{"compound": "Bi2Sn2S5", "space_group": "Pnma", "system": "interstitial H", "method": "the study of a defect (r2SCAN+rVV10, against HSE06's band edges)", "defect formation energy for a midgap Fermi level, minimized over the allowed atomic chemical potentials [eV]": 0.86}